With PET-OMat-S (machine-learned potential), we obtain for ordered Sn0.5Ge0.5Se2 (space group #5) (-1% uniaxial strain along [100]) a lowest optical phonon at the zone centre (negative if imaginary) of 41.89 cm⁻¹. Calculations on ZnSnAs2 (space group #160) with PBEsol yield a lowest optical phonon at the zone centre (negative if imaginary) of 44.51 cm⁻¹, a mean lattice thermal conductivity at 300 K of 13.24 W/(m K), a lattice thermal conductivity across the c axis at 300 K of 15.43 W/(m K), a lattice thermal conductivity along the c axis at 300 K of 8.868 W/(m K) and a mean lattice thermal conductivity at 300 K with a single isotope of each element of 13.59 W/(m K). As measured, ZnSnAs2 (chalcopyrite, I-42d) has a thermal conductivity of 15 W/(m K) (300 K). Calculations on SrPbF6 (space group #148) with PBEsol yield a lowest optical phonon at the zone centre (negative if imaginary) of 77.34 cm⁻¹. Calculations on SrCuO2 (space group #63) (-3% biaxial strain in the (010) plane) with PBEsol yield a lowest optical phonon at the zone centre (negative if imaginary) of 79.11 cm⁻¹. With PBEsol, we obtain for Fr4HgP2 (space group #166) a lowest optical phonon at the zone centre (negative if imaginary) of 26.64 cm⁻¹. With PBEsol, we obtain for NaZnBi (space group P63mc) a lowest optical phonon at the zone centre (negative if imaginary) of 55.51 cm⁻¹. Calculations on MgAgAl4 (space group #12) (+2.4% biaxial strain in the (001) plane, other dimensions held) with PBEsol yield a lowest optical phonon at the zone centre (negative if imaginary) of 69.19 cm⁻¹. With HSE06, we obtain for YScPd2 (space group Fm-3m) (on the lattice of YScCu2) a lowest optical phonon at the zone centre (negative if imaginary) of 71.11 cm⁻¹. Calculations on B11 TiAu with PBEsol yield a lowest optical phonon at the zone centre (negative if imaginary) of 105.1 cm⁻¹. Calculations on Ag2ZnGeS3Se (space group #8) with PBEsol yield a lowest optical phonon at the zone centre (negative if imaginary) of 41.46 cm⁻¹. With r²SCAN, we obtain for Hf3TaO (space group #221) (+4.5% uniaxial strain along [110]) a lowest optical phonon at the zone centre (negative if imaginary) of 94.04 cm⁻¹. With MACE-MPA-0 (machine-learned potential), we obtain for MnCo7 (space group #187) a lowest optical phonon at the zone centre (negative if imaginary) of 115.7 cm⁻¹. With r²SCAN, we obtain for LiCd2GaS4 (space group #121) (on the lattice of LiZn2GaS4) a lowest optical phonon at the zone centre (negative if imaginary) of 56.78 cm⁻¹, a mean electronic relative permittivity of 5.112, a long-wavelength refractive index (mean over directions) of 2.261 and a birefringence (extraordinary less ordinary index) of 0.035. With PBEsol, we obtain for HfSiC2 (space group #31) a lowest optical phonon at the zone centre (negative if imaginary) of 124.5 cm⁻¹. With HSE06, we obtain for FeRhSi2 (space group #123) a lowest optical phonon at the zone centre (negative if imaginary) of 93.77 cm⁻¹. With BEEF-vdW, we obtain for ordered Mg0.5Hg0.25Zn0.25Se (space group #115) a lowest optical phonon at the zone centre (negative if imaginary) of 15.50 cm⁻¹. Calculations on ZnHfO3 (space group R3c) with r2SCAN+D3(BJ) yield a lowest optical phonon at the zone centre (negative if imaginary) of 86.27 cm⁻¹, a mean electronic relative permittivity of 4.378, a long-wavelength refractive index (mean over directions) of 2.092 and a birefringence (extraordinary less ordinary index) of -0.032. With PBEsol, we obtain for Ta2TiB6 (space group P6/mmm) a lowest optical phonon at the zone centre (negative if imaginary) of 183.0 cm⁻¹, a resistivity from phonons at 300 K (in the basal plane) of 5.689 μΩ cm, a resistivity from phonons at 300 K (along c) of 5.502 μΩ cm, an electron-phonon coupling constant λ of 0.360 and an electrons' mean free path at 300 K of 14.55 nm. With HSE06, we obtain for ScNiCuAl (space group #216) a lowest optical phonon at the zone centre (negative if imaginary) of 91.60 cm⁻¹. With PBEsol, we obtain for CsZnBiF6 (space group #149) a lowest optical phonon at the zone centre (negative if imaginary) of -33.41 cm⁻¹, a mean electronic relative permittivity of 2.329, a long-wavelength refractive index (mean over directions) of 1.526 and a birefringence (extraordinary less ordinary index) of -0.095. With PBEsol, we obtain for Ir2PtCu2Al3 (space group #35) a lowest optical phonon at the zone centre (negative if imaginary) of 56.45 cm⁻¹, an electron-phonon coupling constant λ of 0.376 and an electrons' mean free path at 300 K of 7.467 nm. Calculations on PbZn3Se2STe (space group #8) with r²SCAN yield a lowest optical phonon at the zone centre (negative if imaginary) of 54.62 cm⁻¹. Calculations on ordered In0.75Ga0.25As0.25P0.25Sb0.5 (space group #8) (-1% biaxial strain in the (001) plane) with PBEsol yield a lowest optical phonon at the zone centre (negative if imaginary) of 32.86 cm⁻¹. With PET-OMat-S (machine-learned potential), we obtain for Mg2GeO4 (space group #74) (-1% uniaxial strain along [001]) a lowest optical phonon at the zone centre (negative if imaginary) of 159.0 cm⁻¹.